L12 TiPd₃ (Pm-3m, No. 221) / PET-OMat-S (machine-learned potential) / unit cell volume: 60.35 Å³ / number of formula units Z: 1
orthorhombic FeCo₂Sn₃ (Pmma, No. 51) / DFT (r2SCAN) / cell volume: 210.2 Å³ / number of formula units Z: 2
CsSrSb (P4/nmm) / PET-OMat-S+D3(BJ) (machine-learned potential) / cell volume (Z = 2): 279.0 Å³
PdSe2 (Pa-3) / SevenNet-l3i5 (machine-learned potential) / volume of the conventional unit cell (Z = 4): 246.3 Å³
orthorhombic SnGe₆Se₅Te₂ (Imm2, No. 44) / PET-OMat-S (machine-learned potential) / cell volume: 723.5 Å³ / number of atoms in the cell: 28 / volume per atom: 25.84 Å³
rhombohedral thorium nitride chloride (ThNCl) (R-3m, No. 166) / optB86b-vdW / unit cell volume (hexagonal axes): 396.5 Å³ / number of atoms in the cell: 18 / volume per atom: 22.03 Å³
tetragonal Nb₄TaC₅ (I4/m, No. 87) / BEEF-vdW / cell volume V: 225.4 Å³ / number of formula units Z: 2 / volume per atom: 11.27 Å³
AlTiTaN4 (Imma) / DFT (r2SCAN) / cell volume: 615.4 Å³ / number of formula units Z: 8
Cd2Sb2O7 (Fd-3m) / r²SCAN+D3(BJ)-ATM / unit cell volume (Z = 8): 1086 Å³ / volume per atom: 12.34 Å³
Hf2PtAl (Pmmm) / DFT (r2SCAN) / volume of the unit cell: 72.15 Å³ / number of formula units Z: 1
monoclinic Cd₃HgTe₄ (Pm, No. 6) / PBE+D3(BJ) / unit cell volume: 278.3 Å³ / number of formula units Z: 1
LaNiZn2 (Cmcm) / DFT (PBE) / unit-cell volume (16 atoms): 301.3 Å³ / volume per atom: 18.83 Å³
cubic Sc₁₂Fe₆Bi (Im-3, No. 204) / DFT (r2SCAN) / unit cell volume: 761.1 Å³ / number of formula units Z: 2
cubic Sr₃AlO (Pm-3m, No. 221) / PBEsol+D3(BJ) / volume of the unit cell (Z = 1): 128.7 Å³
orthorhombic C₆H₆CuN₅ (Pmmn, No. 59) / r²SCAN+rVV10 / conventional cell volume: 412.9 Å³ / number of atoms in the cell: 36
hexagonal Co₄PtNi (P6/mmm, No. 191) / PET-OMat-S (machine-learned potential) / conventional cell volume (Z = 1): 71.31 Å³
cubic CoMn (Pm-3m, No. 221) / MACE-MPA-0 (machine-learned potential) / conventional cell volume (2 atoms): 23.76 Å³
tetragonal LaCuTa₂O₇Cl (P4/mmm, No. 123) / SevenNet-l3i5 (machine-learned potential) / unit-cell volume (12 atoms): 180.5 Å³ / volume per atom: 15.04 Å³
RbAuSe (Cmcm) / PW91 / cell volume V: 423.0 Å³ / number of atoms in the cell: 12
orthorhombic La₂ZnNiS₅ (Pnma, No. 62) / r²SCAN+rVV10 / volume of the conventional unit cell (Z = 4): 752.8 Å³
orthorhombic YAl₂GaN₄ (Cmmm, No. 65) / revTPSS / cell volume (Z = 2): 166.2 Å³
trigonal SrCa₂Te₃ (P-3m1, No. 164) / DFT (PBEsol) / volume of the conventional unit cell (Z = 1): 197.1 Å³
orthorhombic TaNbAsSb (Imm2, No. 44) / DFT (PBE) / cell volume: 155.8 Å³ / number of atoms in the cell: 8
monoclinic NaLi₃Be₂S₄ (Cm, No. 8) / hybrid DFT (HSE06) / unit-cell volume: 313.4 Å³ / number of atoms in the cell: 20
hexagonal zinc sulphide (ZnS) (P6₃mc, No. 186) / DFT (r2SCAN) / unit cell volume: 625.7 Å³ / number of formula units Z: 16 / volume per atom: 19.55 Å³
Bi2Ge2O7 (Fd-3m) / hybrid DFT (HSE06) / cell volume (Z = 8): 1042 Å³
monoclinic Y₂Ga₂AlN₅ (Cm, No. 8) / PET-OMAD-S (machine-learned potential) / unit cell volume: 237.5 Å³ / number of atoms in the cell: 20
thortveitite-type Mn2P2O7 (C2/m) / r²SCAN+rVV10 / unit-cell volume (22 atoms): 249.5 Å³ / volume per atom: 11.34 Å³
rhombohedral CoNi₃P₁₂ (R-3, No. 148) / DFT (r2SCAN) / cell volume (hexagonal axes): 703.2 Å³ / number of atoms in the cell: 48 / volume per atom: 14.65 Å³
LaPO4 (I41/amd) / DFT (PBEsol) / unit cell volume (Z = 4): 326.0 Å³
tetragonal La₂Rh₄SnAs₃ (P-4m2, No. 115) / DFT (r2SCAN) / volume of the conventional unit cell: 192.7 Å³ / number of formula units Z: 1
PbSn2Te3 (Immm) / DFT-LDA / cell volume (12 atoms): 372.8 Å³